Calculations on Pb2Cd3SnTe6 in P3m1 with DFT (PBEsol) yield an elastic constant C44 of 30.64 GPa, an isotropic Poisson ratio (VRH) of 0.305, an isotropic aggregate V_P of 3.254 km s⁻¹, a polycrystalline transverse sound velocity of 1.724 km s⁻¹ and a Θ_D (elastic) of 185.2 K.
With r2SCAN with HSE06 band edges, we obtain for Nb_Ce in zircon-type cerium(IV) silicate (remark: further charges may be stable) a free-to-bound emission linewidth at room temperature (hole capture in charge state 0) of 0.49 eV.